{"compound": "Ni3U2Si", "space_group": "P6_3/mmc, #194", "method": "GGA-PBEsol", "volume of the conventional unit cell [Å³]": 170.2, "number of atoms in the cell": 12}
{"compound": "MgBaO2", "space_group": "P4/nmm, #129", "method": "SevenNet-l3i5 (machine-learned potential)", "volume of the conventional unit cell [Å³]": 125.9, "number of atoms in the cell": 8, "volume per atom [Å³]": 15.73}